Computed values

Crystal  Symmetry  Method  Electron density of states mass [m_e]  Effective density of conduction states at 300 K [per cm³]  Hole mass [m_e]  Hole density of states mass [m_e]  Effective density of valence states at 300 K [per cm³]  Distance to the next valence band [eV]
Zn2MgF6  P-31m  r²SCAN  0.51  9e+18  3.2  5.0  2.8e+20  0.00